First-principles data

Task: estimate the DFT (r2SCAN) result for In8MgCa2 (P4/mmm, tetragonal) (remark: metallic, and in good metals electrons carry most of the heat).
Answer: Pugh's ratio B/G 2.45, speed of longitudinal sound waves 3.25 km s⁻¹, sound velocity vT (shear mode) 1.67 km s⁻¹, Debye velocity 1.87 km s⁻¹, Debye temperature (ΘD) 188 K and κph,min 0.42 W/(m K)